Calculated properties

AM05 run on CsSbS2 in P21/c finished: volume of the unit cell (Z = 4) = 531.0 Å³
SevenNet-0 (machine-learned potential) run on CaAuZn3 in Cmcm finished: volume of the unit cell (Z = 4) = 393.6 Å³
DFT-PBEsol run on rock-salt ZnTe in Fm-3m finished: volume of the unit cell (Z = 4) = 181.5 Å³, volume per atom = 22.69 Å³
SevenNet-l3i5 (machine-learned potential) run on Y2Pt4PbGa in P-3m1 finished: volume of the unit cell (Z = 1) = 163.0 Å³
PBEsol+D3(BJ) run on CsCd4P2As in P4/mmm finished: volume of the unit cell = 194.8 Å³, number of atoms in the cell = 8
DFT-HSE06 run on Cd2Zn2S3Se in R3m finished: volume of the unit cell (hexagonal axes) = 563.9 Å³, number of formula units Z = 3
DFT-PBEsol run on YZrPt6 in P4/mmm finished: volume of the unit cell (Z = 1) = 130.8 Å³
rigid-ion Morse (force field) run on alpha-quartz SiO2 finished: volume of the unit cell = 114.1 Å³, number of formula units Z = 3
DFT-r2SCAN run on AgAu3O6 in P1 finished: volume of the unit cell = 131.0 Å³, number of atoms in the cell = 10
r2SCAN0 run on Ba26TmO26N in I4mm finished: volume of the unit cell (Z = 2) = 2243 Å³, volume per atom = 20.77 Å³
DFT-r2SCAN run on Cu2Ti3O8 in C2/m finished: volume of the unit cell (26 atoms) = 282.1 Å³, volume per atom = 10.85 Å³
PET-MAD-S 1.6 (machine-learned potential) run on PbHgSTe in P4/mmm finished: volume of the unit cell (Z = 1) = 112.9 Å³
DFT-PBEsol run on Sc2AuGa3 in P3m1 finished: volume of the unit cell = 107.0 Å³, number of atoms in the cell = 6
DFT-r2SCAN run on MoBO3 in P-62c finished: volume of the unit cell (20 atoms) = 204.8 Å³
DFT (LDA) run on PdAl2F6 in Fm-3m finished: volume of the unit cell = 456.7 Å³, number of atoms in the cell = 36
r2SCAN+U run on Sr5Cu2O8 in I4/mmm finished: volume of the unit cell = 424.5 Å³, number of formula units Z = 2
DFT-r2SCAN run on ScZr2C3 in P-3m1 finished: volume of the unit cell = 78.00 Å³, number of formula units Z = 1, volume per atom = 13.00 Å³
PET-OMat-S (machine-learned potential) run on In3Al2Sb3As2 in Cm finished: volume of the unit cell = 616.2 Å³, number of formula units Z = 2
DFT-PBE run on Ta5RhB4 in P4/mnc finished: volume of the unit cell = 246.2 Å³, number of formula units Z = 2
r2SCAN+U run on MnP4O12 in C2/c finished: volume of the unit cell = 799.7 Å³, number of formula units Z = 4
MACE-MPA-0 (machine-learned potential) run on SrCa2Pd9 in R-3m finished: volume of the unit cell (hexagonal axes) = 693.9 Å³, number of atoms in the cell = 36
r2SCAN+SOC run on KBa2InBr6 in R3 finished: volume of the unit cell (hexagonal axes) = 1280 Å³, number of atoms in the cell = 30
DFT-r2SCAN run on Sc8Fe2In3Ga3 in I4/mmm finished: volume of the unit cell = 609.9 Å³, number of formula units Z = 2
DFT-PBEsol run on Ni4N in P-43m finished: volume of the unit cell (5 atoms) = 51.55 Å³, volume per atom = 10.31 Å³
MS2 run on NaCl-type YS finished: volume of the unit cell = 167.1 Å³, number of formula units Z = 4
DFT-PBE run on PtSn4 in Ccce finished: volume of the unit cell = 505.5 Å³, number of atoms in the cell = 20
r2SCAN+rVV10 run on Y6Bi2SbSe3 in C2/m finished: volume of the unit cell = 648.5 Å³, number of formula units Z = 2, volume per atom = 27.02 Å³
DFT-r2SCAN run on orthorhombic TiNiSi finished: volume of the unit cell (Z = 4) = 155.5 Å³
DFT-r2SCAN run on AgPtScO4 in Imma finished: volume of the unit cell = 363.2 Å³, number of atoms in the cell = 28
SevenNet-0+D3(BJ) (machine-learned potential) run on HfTi2SiO8 in C2/m finished: volume of the unit cell = 246.0 Å³, number of atoms in the cell = 24
r2SCAN+U+rVV10 run on Tl2SrCrCl6 in P-1 finished: volume of the unit cell (Z = 1) = 280.9 Å³
DFT-PBEsol run on RuCuCo2Al4 in I4/mmm finished: volume of the unit cell = 194.3 Å³, number of formula units Z = 2